r2SCAN+rVV10 shifted to the HSE06 gap predicts that monoclinic KCa2YBr8 in P2/m has an onset of direct absorption at 1 per μm of 5.27 eV, a calculated onset above band gap of 0.09 eV, an onset of direct absorption at 10 per μm of 5.55 eV, a direct absorption at 589 nm of 0.00 per μm and an efficiency of an ideal solar cell 0.5 μm thick by direct absorption of 0.0 %. r²SCAN predicts that Nb2VZn in P4/mmm has an electrons per atom (filled shells, Nb 4d) of 4.5, a band centre from the Fermi level (filled shells, Nb 4d) of -1.89 eV, an electrons per atom (filled shells, V 3d) of 3.9, a band centre from the Fermi level (filled shells, V 3d) of -1.31 eV, an electrons per atom (filled shells, Zn 3d) of 9.9 and a band centre from the Fermi level (filled shells, Zn 3d) of -7.25 eV. r2SCAN+rVV10 gives tetragonal CaY2Bi2 in P4/mbm an absorption of a small sphere in water (400 to 700 nm) of 13 μm²/μm³ and an absorption of a small sphere in water (700 to 1350 nm) of 5.8 μm²/μm³. HSE06+BSE predicts that tetragonal ZrGeO4 in I4_1/a (+6.75% shear strain between [100] and [001]) has a binding energy of the lowest direct exciton of 0.471 eV and a refractive index at 589 nm with excitons of 2.187. PBEsol gives orthorhombic Ca3YLu2Ni6 in Cmmm (on the lattice of Ca3YLu2Rh6) a lowest optical phonon at the zone centre (negative if imaginary) of 58.39 cm⁻¹. SevenNet-l3i5 (machine-learned potential) predicts that tetragonal CuCoAl2 in P4/mmm has an energy of formation of -0.43 eV per atom. the learned potential PET-MAD, at its own relaxed structure and not DFT's gives monoclinic SrY2ZnO5 in P2_1/c a volume in a learned potential, at its own relaxed structure of 14.53 Å³ per atom, a formation energy in a learned potential, at its own relaxed structures of -3.114 eV per atom and an energy above rivals in a learned potential, at its own relaxed structures of 95 meV per atom. r2SCAN+rVV10 gives a-(HfO2)0.59(TiO2)0.31(SiO2)0.1 (remark: a learned potential made the glass; this method failed its lab check; its conductivities tend to be low) a Allen-Feldman thermal conductivity (100 K) of 0.372 W/(m K), a Allen-Feldman thermal conductivity (150 K) of 0.531 W/(m K), a Allen-Feldman thermal conductivity (200 K) of 0.655 W/(m K), a Allen-Feldman thermal conductivity (250 K) of 0.749 W/(m K), a Allen-Feldman thermal conductivity (400 K) of 0.906 W/(m K) and a Allen-Feldman thermal conductivity (500 K) of 0.957 W/(m K). r²SCAN gives orthorhombic Sc6Au5Sn in Immm a colour CIELAB (L*) of 68, a colour CIELAB (a*) of 5, a colour CIELAB (b*) of 1 and a colour CIELAB (C*) of 5. r²SCAN predicts that tetragonal AgAl3As2Se2 in P-4m2 (at 300 K) has a cubic forces at classical thermal displacements percent of harmonic of 18, a four phonon percent of heat carrying phonons scattering of 22 and a tunnelling percent of conductivity of 5. MACE-MPA-0 (machine-learned potential) predicts that trigonal Na2BaO2 in P-3m1 has an energy of formation of -1.82 eV per atom. HSE06 gives cubic BaSrInAsO6 in F-43m a calculated band gap of 2.08 eV.